First-principles data

LaCeIr2Ga6 in Amm2 (+2% biaxial strain in the (001) plane) was studied in MACE-MPA-0 (machine-learned potential), where its lowest zone-centre optic mode frequency (negative when imaginary) equals 43.04 cm-1.